Calculations on As₂Sb₂Se₃Te₃ (space group Pm, #6) with r2SCAN yield a unit cell volume (10 atoms) of 279.8 Å³.
With PBEsol, we obtain for CaCdF₂H₂O₂ (space group Pm, #6) a unit-cell volume (Z = 1) of 93.18 Å³.
Calculations on GaIn₅Se₆ (space group Cm, #8) with rVV10 yield a unit cell volume (24 atoms) of 715.2 Å³ and a volume per atom of 29.80 Å³.
With PBEsol, we obtain for CsLi2RhCl6 (space group R-3) a unit cell volume (hexagonal axes) of 795.6 Å³ and a number of formula units Z of 3.